DFT results

## Rb$_{2}$BiNpO$_{6}$ in Fm-3m
DFT-r2SCAN results
number of electrons in occupied 6d states per Np atom: 1.8
occupied Np 6d band center relative to the valence band maximum: -3.36 eV
number of electrons in occupied 5f states per Np atom: 3.5
occupied Np 5f band center relative to the valence band maximum: -2.32 eV
number of electrons in occupied 2p states per O atom: 4.7
occupied O 2p band center relative to the valence band maximum: -2.23 eV

## AgAuAlAsS$_{4}$ in P1
DFT-PBEsol results
bulk modulus B$_{0}$: 41 GPa

## Ba$_{2}$SrCoO$_{4}$(O$_{2}$) in P-1
r²SCAN+U results
computed minimum direct energy gap: 1.27 eV
computed E$_{g}$^SOC: 1.27 eV

## Cs13LiMgGe16 in P21/c
the study of doping limits (r²SCAN, against HSE06's band edges) results
p-type pinning energy relative to the VBM: 0.83 eV
n-type doping limit below the conduction band minimum: 0.66 eV
lower of the n-type and p-type doping limits: 0.66 eV

## ScMoFe$_{4}$ in F-43m
DFT-r2SCAN results
Sc 3d partial density of states at the Fermi level per eV per Sc atom: 0.73
Mo 4d partial density of states at the Fermi level per eV per Mo atom: 2.65
Fe 3d partial density of states at the Fermi level per eV per Fe atom: 0.65

## Ca$_{2}$Ta$_{2}$VO$_{8}$ in C2/c
r²SCAN + SOC results
m$_{orb}$(V) for M ∥ b: -0.031 μ_B

## LaGeS$_{3}$ (001) surface in P2$_{1}$/c, S termination above GeS
DFT-r2SCAN results
outward shift δz of outer S atoms with respect to mid-slab: -0.07 angstrom

## CuCo$_{5}$ in Cmmm, (100) in-plane biaxial strain of +2.25%
HSE03 results
computed bandgap energy: 0.00 eV

## Fe$_{3}$S$_{4}$ (2L)
r²SCAN+rVV10 results
interlayer sliding stiffness: 10.0 GPa/nm
interlayer gap between outermost atomic planes: 3.119 angstrom

## TaAu$_{8}$ in I4/mmm
DFT-r2SCAN results
absorptive part of the interband relative permittivity at 3 eV: 9.3
absorptive part of the interband relative permittivity at 5 eV: 6.8

## Na$_{3}$Tl$_{3}$FeO$_{8}$ in C2/m
DFT-r2SCAN results
V$_{zz}$(Fe): 3.18 ×10²¹ V/m²
EFG asymmetry parameter η at the Fe site: 0.38

## Sn$_{4}$Pb$_{2}$STe$_{5}$ in P3m1, uniaxially strained by +1.5% along [11-20]
mBEEF results
total energy per atom referenced to zero strain: -4.014 meV/atom
uniaxial stress σ (positive in tension): 0.672 GPa

## La$_{2}$CoNiGe$_{4}$ in Amm2
DFT-r2SCAN results
net spin moment: 0.00 μB per atom

## GaAl$_{2}$As$_{3}$ in P3m1, H$_{\mathrm{i}}$
r²SCAN+rVV10 results
binding energy E$_{b}$ of one inserted H atom: -1.93 eV
partial atomic volume of a single added H atom: -0.2 Å³
net spin moment change of the simulation cell after inserting one hydrogen atom: 0.00 μ_B

## film of orthorhombic V$_{3}$B$_{4}$(001) on defect chalcopyrite ZnAl$_{2}$Se$_{4}$(100)
r²SCAN+rVV10 with HSE06 band edges results
remark: this method failed a lab check: a barrier's change between two metals on one substrate
Schottky barrier to the conduction band: 1.66 eV
Schottky barrier to the valence band: 1.57 eV

## C$_{5}$H$_{11}$N in P2$_{1}$/c
r²SCAN+rVV10 results
number of electrons in occupied 2p states per C atom: 3.1
occupied C 2p band center relative to the valence band maximum: -5.12 eV
number of electrons in occupied 1s states per H atom: 0.7
occupied H 1s band center relative to the valence band maximum: -5.51 eV
number of electrons in occupied 2p states per N atom: 3.9
occupied N 2p band center relative to the valence band maximum: -4.08 eV

## Au6GaSn2 in C2/m
DFT-r2SCAN results
mean atomic volume: 21.4 Å^3/atom

## InAuI$_{2}$ in C2/m, uniaxially strained by -1% along [100]
LMBJ results
computed bandgap energy: 0.80 eV

## Pb$_{2}$MgCl$_{6}$ in P4$_{2}$/mnm
r²SCAN+rVV10 results
electron effective mass m$_{n}$* (density of states): 3.4 m₀
N$_{c}$ at room temperature: 1.5e+20 cm⁻³
CB1–CB2 separation: 0.00 eV
effective hole mass: 1.8 m₀
density-of-states mass m$_{d}$* for holes: 4.4 m₀
effective density of states in the valence band at room temperature: 2.3e+20 cm⁻³

## strontiofluorite (SrF$_{2}$)
PBE+D3 results
bulk modulus B$_{0}$: 68 GPa
experimental value: bulk modulus = 70 GPa (cubic, 293 K, polycrystal average from single-crystal data)

## ZrGeTeSe$_{3}$ in Cmc2$_{1}$, electrons in the conduction band
HSE06 + SOC results
(S²σ/τ)_max at room temperature: 7.9 ×10¹⁰ W/(m K² s)
(S²σ/τ)_max at T = 600 K: 20 ×10¹⁰ W/(m K² s)
(S²σ/τ)_max at T = 900 K: 30 ×10¹⁰ W/(m K² s)

## Sr$_{3}$CoRu$_{2}$O$_{9}$ in P-3m1
r²SCAN+U results
net spin moment: 0.00 μB per atom

## Ag$_{3}$SbSe$_{2}$S$_{2}$ in C2
DFT-HSE06 results
computed bandgap energy: 1.07 eV

## CrNi$_{2}$Ru in Pmmn
DFT-r2SCAN results
shortest Ni–Ni bond length: 2.49 angstrom
shortest Cr–Ni bond length: 2.54 angstrom
shortest Cr–Ru bond length: 2.54 angstrom